{"compound": "arsenopyrite-type RuSbS", "system": "oxygen substituting for sulfur", "method": "r2SCAN with HSE06 band edges", "remark": "further charges may be stable", "emission width at 300 K (hole capture at charge -1) [eV]": 0.29}
{"compound": "orthorhombic MgTe2O5", "space_group": "Pbcn", "system": "neodymium substituting for tellurium", "method": "r2SCAN with HSE06 band edges", "remark": "further charges may be stable", "emission width at 300 K (electron capture at charge 0) [eV]": 0.68}